## La6NiGe2S14 (space group P3)
DFT (r2SCAN) results
heat capacity Cv at 50 K: 150 J/(mol K)
heat capacity Cv at 100 K: 331 J/(mol K)
heat capacity Cv at 200 K: 481 J/(mol K)
heat capacity Cv at 298 K: 527 J/(mol K)
heat capacity Cv at 600 K: 561 J/(mol K)
heat capacity Cv at 1000 K: 568 J/(mol K)

## CsDyZnTe3 (space group Cmcm)
r²SCAN+rVV10 results
heat capacity Cv at 50 K: 85.2 J/(mol K)
heat capacity Cv at 100 K: 125.4 J/(mol K)
heat capacity Cv at 200 K: 142.8 J/(mol K)
heat capacity Cv at 298 K: 146.4 J/(mol K)
heat capacity Cv at 600 K: 148.8 J/(mol K)
heat capacity Cv at 1000 K: 149.4 J/(mol K)

## HoCo2B2 (holmium cobalt boride) (space group I4/mmm)
DFT (r2SCAN) results
energy above hull (E_hull): 0.0 meV per atom
density of states at the Fermi energy: 0.29 per eV per atom
unenhanced Sommerfeld coefficient γ: 3.35 mJ/(mol K²)
density ρ: 8.79 g/cc

## ThMn12 (space group I-4m2)
DFT (r2SCAN) results
energy above hull (E_hull): 19 meV per atom
E_coh per atom: 3.43 eV per atom
density of states at the Fermi energy: 0.68 per eV per atom
unenhanced Sommerfeld coefficient γ: 20.9 mJ/(mol K²)
density ρ: 7.00 g/cc
E_form (SOC): 0.002 eV per atom

## Sr-Zn-In compound Sr3ZnIn2 (space group Cmmm)
DFT (r2SCAN) results
energy above hull (E_hull): 38 meV per atom
E_coh per atom: 2.36 eV per atom
density of states at the Fermi energy: 0.58 per eV per atom
unenhanced Sommerfeld coefficient γ: 8.16 mJ/(mol K²)
density ρ: 4.80 g/cc

## MnCoP6 (space group C2/m)
DFT (r2SCAN) results
energy above hull (E_hull): 63 meV per atom
E_coh per atom: 3.92 eV per atom
density of states at the Fermi energy: 0.30 per eV per atom
unenhanced Sommerfeld coefficient γ: 5.76 mJ/(mol K²)
density ρ: 4.15 g/cc

## HfCuIr2Co2Al2 (space group P-4m2), -3% isotropic strain within the (001) plane
PBEsol+DMFT results
γ: 13.952 mJ/(mol K²)

## KRhNp2S4 (space group Cmcm)
DFT (r2SCAN) results
energy above hull (E_hull): 73 meV per atom
E_coh per atom: 5.03 eV per atom
density of states at the Fermi energy: 0.29 per eV per atom
unenhanced Sommerfeld coefficient γ: 5.52 mJ/(mol K²)
density ρ: 6.59 g/cc
E_form (SOC): -1.640 eV per atom

## Mg-Cu compound MgCu5 (space group R32)
DFT (r2SCAN) results
energy above hull (E_hull): 63 meV per atom
E_coh per atom: 3.53 eV per atom
density of states at the Fermi energy: 0.29 per eV per atom
unenhanced Sommerfeld coefficient γ: 4.14 mJ/(mol K²)
density ρ: 7.64 g/cc

## La-Co-In compound LaCoIn5 (space group P4/mmm)
DFT (r2SCAN) results
S_vib(50 K): 47.6 J/(mol K)
S_vib(100 K): 126.7 J/(mol K)
S_vib(200 K): 233.8 J/(mol K)
S_vib(298 K): 301.0 J/(mol K)
S_vib(600 K): 421.4 J/(mol K)
S_vib(1000 K): 510.3 J/(mol K)

## SrPdCuP2 (strontium palladium copper phosphide) (space group I-4m2)
DFT (r2SCAN) results
energy above hull (E_hull): 6 meV per atom
E_coh per atom: 4.09 eV per atom
density of states at the Fermi energy: 0.23 per eV per atom
unenhanced Sommerfeld coefficient γ: 2.65 mJ/(mol K²)
density ρ: 6.20 g/cc

## RbAuTe (rubidium gold telluride) (space group Pmma)
r²SCAN+rVV10 results
heat capacity Cv at 50 K: 49.8 J/(mol K)
heat capacity Cv at 100 K: 65.4 J/(mol K)
heat capacity Cv at 200 K: 72.0 J/(mol K)
heat capacity Cv at 298 K: 73.5 J/(mol K)
heat capacity Cv at 600 K: 74.4 J/(mol K)
heat capacity Cv at 1000 K: 74.7 J/(mol K)

## YTiB4 (space group P6/mmm), on the lattice of YZrB4
PBEsol+DMFT results
γ: 4.134 mJ/(mol K²)

## Nb-Ta compound Nb2Ta (space group C2/m)
PBEsol+DMFT results
γ: 10.293 mJ/(mol K²)

## LaNbSe4 (lanthanum niobium selenide) (space group P2/c)
PET-MAD, harmonic, at constant volume, on a structure that the potential relaxed and DFT didn't results
MLIP harmonic CV(298 K): 142.8 J/(mol K)

## ZnAuF6 (zinc gold fluoride) (space group P21/c)
DFT (r2SCAN) results
heat capacity Cv at 50 K: 40.8 J/(mol K)
heat capacity Cv at 100 K: 92.0 J/(mol K)
heat capacity Cv at 200 K: 146.4 J/(mol K)
heat capacity Cv at 298 K: 170.4 J/(mol K)
heat capacity Cv at 600 K: 191.2 J/(mol K)
heat capacity Cv at 1000 K: 196.0 J/(mol K)